| formula | symmetry | system | functional | maximum distance from S to its first-shell neighbors [Å] | ΔV/V$_{0}$ [%] |
|---|---|---|---|---|---|
| SnGe$_{6}$Se$_{3}$S$_{2}$Te$_{2}$ | Imm2 | at 1 GPa | r2SCAN | 3.202 | -2.778 |